Simulation summary

Within r²SCAN + spin-orbit coupling, hole transport in RhSi (rhodium monosilicide) (Pnma, #62) (remark: The undoped crystal's own electrons and holes change the coefficient by 10 μV/K or more up to 10²¹ per cm³ at 300 K, up to 10²¹ at 600 K and up to 10²¹ at 900 K, and the second set's often at heavier doping and lower temperature too. Those values, of which some even have their sign reversed, hang on the overlap, and on giving electrons and holes the same relaxation time. HSE06 gives these bands no gap) is found to have a thermopower at 300 K for a doping level of 1e+18 cm⁻³ of -16 μV K⁻¹, a thermopower at 300 K for a doping level of 1e+19 cm⁻³ of -16 μV K⁻¹, a thermopower at 300 K for a doping level of 1e+20 cm⁻³ of -17 μV K⁻¹ and a thermopower at 300 K for a doping level of 1e+21 cm⁻³ of -16 μV K⁻¹.
Hole transport in beta-BaCu4S3 was studied in r²SCAN + spin-orbit coupling (remark: The undoped crystal's own electrons and holes change the coefficient by 10 μV/K or more up to 10¹⁸ per cm³ at 300 K, up to 10¹⁹ at 600 K and up to 10²⁰ at 900 K, and the second set's often at heavier doping and lower temperature too. Those values, of which some even have their sign reversed, hang on the gap, and on giving electrons and holes the same relaxation time. r2SCAN usually makes a gap too narrow. HSE06 gives these bands a gap of 0.88 eV), where its thermopower at 300 K for a doping level of 1e+18 cm⁻³ equals 381 μV K⁻¹, its thermopower at 300 K for a doping level of 1e+19 cm⁻³ equals 267 μV K⁻¹, its thermopower at 300 K for a doping level of 1e+20 cm⁻³ equals 104 μV K⁻¹ and its thermopower at 300 K for a doping level of 1e+21 cm⁻³ equals 29 μV K⁻¹.
Within HSE06 + spin-orbit coupling, electrons in As2O5 (P41212) is found to have a thermopower at 300 K for a doping level of 1e+18 cm⁻³ of -371 μV K⁻¹, a thermopower at 300 K for a doping level of 1e+19 cm⁻³ of -184 μV K⁻¹ and a thermopower at 300 K for a doping level of 1e+20 cm⁻³ of -54 μV K⁻¹.
Within r²SCAN + spin-orbit coupling, conduction-band electrons in ZrBeSi (P63/mmc, #194) (remark: The undoped crystal's own electrons and holes change the coefficient by 10 μV/K or more up to 10²¹ per cm³ at 300 K, up to 10²¹ at 600 K and up to 10²¹ at 900 K, and the second set's often at heavier doping and lower temperature too. Those values hang on the overlap, and on giving electrons and holes the same relaxation time. HSE06 gives these bands no gap) is found to have a thermopower at 300 K for a doping level of 1e+18 cm⁻³ of -15 μV K⁻¹, a thermopower at 300 K for a doping level of 1e+19 cm⁻³ of -16 μV K⁻¹, a thermopower at 300 K for a doping level of 1e+20 cm⁻³ of -18 μV K⁻¹ and a thermopower at 300 K for a doping level of 1e+21 cm⁻³ of -25 μV K⁻¹.
Hole transport in LuSF (R-3m, #166) was studied in r²SCAN + spin-orbit coupling, where its thermopower at 300 K for a doping level of 1e+18 cm⁻³ equals 469 μV K⁻¹, its thermopower at 300 K for a doping level of 1e+19 cm⁻³ equals 279 μV K⁻¹, its thermopower at 300 K for a doping level of 1e+20 cm⁻³ equals 137 μV K⁻¹ and its thermopower at 300 K for a doping level of 1e+21 cm⁻³ equals 47 μV K⁻¹.
Within r²SCAN + spin-orbit coupling, hole transport in Sb4SiTe7 (P-3m1, #164) (remark: The undoped crystal's own electrons and holes change the coefficient by 10 μV/K or more up to 10¹⁸ per cm³ at 300 K, up to 10¹⁹ at 600 K and up to 10²⁰ at 900 K, and the second set's often at heavier doping and lower temperature too. Those values hang on the gap, and on giving electrons and holes the same relaxation time. r2SCAN usually makes a gap too narrow. HSE06 gives these bands a gap of 0.08 eV) is found to have a thermopower at 300 K for a doping level of 1e+18 cm⁻³ of 115 μV K⁻¹, a thermopower at 300 K for a doping level of 1e+19 cm⁻³ of 186 μV K⁻¹ and a thermopower at 300 K for a doping level of 1e+20 cm⁻³ of 119 μV K⁻¹.
Within HSE06 + spin-orbit coupling, holes in Ag2GeTe3 (Cc) is found to have a thermopower at 300 K for a doping level of 1e+18 cm⁻³ of 387 μV K⁻¹, a thermopower at 300 K for a doping level of 1e+19 cm⁻³ of 216 μV K⁻¹, a thermopower at 300 K for a doping level of 1e+20 cm⁻³ of 97 μV K⁻¹ and a thermopower at 300 K for a doping level of 1e+21 cm⁻³ of 34 μV K⁻¹.
Conduction-band electrons in Na2O (sodium monoxide) (Fm-3m, #225) was studied in r²SCAN + spin-orbit coupling, where its thermopower at 300 K for a doping level of 1e+18 cm⁻³ equals -365 μV K⁻¹, its thermopower at 300 K for a doping level of 1e+19 cm⁻³ equals -178 μV K⁻¹ and its thermopower at 300 K for a doping level of 1e+20 cm⁻³ equals -52 μV K⁻¹.
Within r²SCAN + spin-orbit coupling, hole transport in ErNbO4 (erbium orthoniobate) (C2/c, #15) is found to have a thermopower at 300 K for a doping level of 1e+18 cm⁻³ of 629 μV K⁻¹, a thermopower at 300 K for a doping level of 1e+19 cm⁻³ of 431 μV K⁻¹, a thermopower at 300 K for a doping level of 1e+20 cm⁻³ of 241 μV K⁻¹ and a thermopower at 300 K for a doping level of 1e+21 cm⁻³ of 101 μV K⁻¹.
Conduction-band electrons in AgZn2F5 (Cmcm, #63) was studied in r²SCAN + spin-orbit coupling, where its thermopower at 300 K for a doping level of 1e+18 cm⁻³ equals -396 μV K⁻¹, its thermopower at 300 K for a doping level of 1e+19 cm⁻³ equals -206 μV K⁻¹ and its thermopower at 300 K for a doping level of 1e+20 cm⁻³ equals -64 μV K⁻¹.
Hole transport in arsenopyrite-type rhodium diphosphide was studied in HSE06 + spin-orbit coupling, where its thermopower at 300 K for a doping level of 1e+18 cm⁻³ equals 523 μV K⁻¹, its thermopower at 300 K for a doping level of 1e+19 cm⁻³ equals 326 μV K⁻¹, its thermopower at 300 K for a doping level of 1e+20 cm⁻³ equals 148 μV K⁻¹ and its thermopower at 300 K for a doping level of 1e+21 cm⁻³ equals 47 μV K⁻¹.
Within r²SCAN + spin-orbit coupling, hole transport in Ta2Ni3S8 (Pbam, #55) (remark: The undoped crystal's own electrons and holes change the coefficient by 10 μV/K or more up to 10¹⁹ per cm³ at 600 K and up to 10²⁰ at 900 K, and the second set's often at heavier doping and lower temperature too. Those values, of which some even have their sign reversed, hang on the gap, and on giving electrons and holes the same relaxation time. r2SCAN usually makes a gap too narrow) is found to have a thermopower at 300 K for a doping level of 1e+18 cm⁻³ of 665 μV K⁻¹, a thermopower at 300 K for a doping level of 1e+19 cm⁻³ of 467 μV K⁻¹, a thermopower at 300 K for a doping level of 1e+20 cm⁻³ of 272 μV K⁻¹ and a thermopower at 300 K for a doping level of 1e+21 cm⁻³ of 92 μV K⁻¹.
Within HSE06 + spin-orbit coupling, hole transport in SrAgSF (P4/nmm, #129) is found to have a thermopower at 300 K for a doping level of 1e+18 cm⁻³ of 644 μV K⁻¹, a thermopower at 300 K for a doping level of 1e+19 cm⁻³ of 446 μV K⁻¹, a thermopower at 300 K for a doping level of 1e+20 cm⁻³ of 249 μV K⁻¹ and a thermopower at 300 K for a doping level of 1e+21 cm⁻³ of 70 μV K⁻¹.
Hole transport in C16H14CdN6S4 (P-1, #2) was studied in HSE06 + spin-orbit coupling (remark: The holes are so heavy that they may hop rather than move in bands, which the calculation assumes), where its thermopower at 300 K for a doping level of 1e+18 cm⁻³ equals 715 μV K⁻¹, its thermopower at 300 K for a doping level of 1e+19 cm⁻³ equals 517 μV K⁻¹, its thermopower at 300 K for a doping level of 1e+20 cm⁻³ equals 320 μV K⁻¹ and its thermopower at 300 K for a doping level of 1e+21 cm⁻³ equals 135 μV K⁻¹.
Conduction-band electrons in ZnIn2SnO6 (R3, #146) was studied in HSE06 + spin-orbit coupling, where its thermopower at 300 K for a doping level of 1e+18 cm⁻³ equals -301 μV K⁻¹, its thermopower at 300 K for a doping level of 1e+19 cm⁻³ equals -126 μV K⁻¹ and its thermopower at 300 K for a doping level of 1e+20 cm⁻³ equals -32 μV K⁻¹.
Hole transport in MgHgS2 (P-4m2, #115) was studied in r²SCAN + spin-orbit coupling, where its thermopower at 300 K for a doping level of 1e+18 cm⁻³ equals 582 μV K⁻¹, its thermopower at 300 K for a doping level of 1e+19 cm⁻³ equals 384 μV K⁻¹, its thermopower at 300 K for a doping level of 1e+20 cm⁻³ equals 199 μV K⁻¹ and its thermopower at 300 K for a doping level of 1e+21 cm⁻³ equals 78 μV K⁻¹.